Computed values

We ran HISS on Cd₄AsPI₂ (Pc) and found that its calculated HISS band gap is 2.15 eV and its calculated excess of the smallest direct bandgap over the fundamental bandgap at the HISS level is 0.00 eV.